{"formula": "monoclinic Na₃NdTm₂Te₆", "sg": "C2/m, no. 12", "xc": "r²SCAN+rVV10", "shortest Tm–Te bond length [Å]": 3.05, "shortest Na–Te bond length [Å]": 3.15, "shortest Nd–Te bond length [Å]": 3.15}
{"formula": "orthorhombic Ba₂TiS₄", "sg": "Pnma, no. 62", "xc": "r²SCAN+rVV10", "shortest Ti–S bond length [Å]": 2.22, "shortest Ba–S bond length [Å]": 3.15}
{"formula": "monoclinic Ca₅PbSe₆", "sg": "C2/m, no. 12", "xc": "r²SCAN+rVV10", "shortest Ca–Se bond length [Å]": 2.92, "shortest Pb–Se bond length [Å]": 3.04}
{"formula": "cubic YMgRh₄", "sg": "F4̄3m, no. 216", "xc": "r2SCAN", "nearest-neighbour spacing d(Rh–Rh) [Å]": 2.60, "shortest Mg–Rh bond length [Å]": 3.06, "shortest Y–Rh bond length [Å]": 3.06}
{"formula": "tetragonal HfPt₂Ag", "sg": "P4/mmm, no. 123", "xc": "r2SCAN", "shortest Hf–Pt bond length [Å]": 2.82, "shortest Pt–Ag bond length [Å]": 2.83}
{"formula": "Cs2AuBr5", "sg": "I4mm", "xc": "r²SCAN+rVV10", "shortest Au–Br bond length [Å]": 2.48, "shortest Cs–Br bond length [Å]": 3.70}
{"formula": "monoclinic In₃NpF₇", "sg": "Cm, no. 8", "xc": "r²SCAN+U", "shortest Np–F bond length [Å]": 2.16, "shortest In–F bond length [Å]": 2.31}
{"formula": "tetragonal ZnPaMo₂O₈", "sg": "I4̄, no. 82", "xc": "r²SCAN+U", "shortest Mo–O bond length [Å]": 1.89, "shortest Pa–O bond length [Å]": 2.18, "shortest Zn–O bond length [Å]": 2.21}
{"formula": "Mg2Ir3PtSi4", "sg": "P-4m2", "xc": "r2SCAN", "shortest Ir–Si bond length [Å]": 2.35, "shortest Pt–Si bond length [Å]": 2.41, "shortest Mg–Ir bond length [Å]": 2.99}
{"formula": "Mg2AsI", "sg": "R-3m", "xc": "r²SCAN+rVV10", "shortest Mg–As bond length [Å]": 2.65, "shortest Mg–I bond length [Å]": 3.24}
{"formula": "monoclinic Pb(VO)₂(PO₄)₂", "sg": "P2₁/c, no. 14", "xc": "r²SCAN+U", "shortest P–O bond length [Å]": 1.51, "shortest V–O bond length [Å]": 1.60, "shortest Pb–O bond length [Å]": 2.52}
{"formula": "Ag3Ni2O4", "sg": "P63/mmc", "xc": "r2SCAN", "shortest Ni–O bond length [Å]": 1.94, "shortest Ag–O bond length [Å]": 2.08}